Calculated properties

CrVWO6 in P4_2nm
functional: r2SCAN+rVV10
volume of the conventional unit cell: 186.3 Å³
number of formula units Z: 2
volume per atom: 10.35 Å³

WIrNi4 in F-43m
functional: DFT-r2SCAN
volume of the conventional unit cell: 279.5 Å³
number of atoms in the cell: 24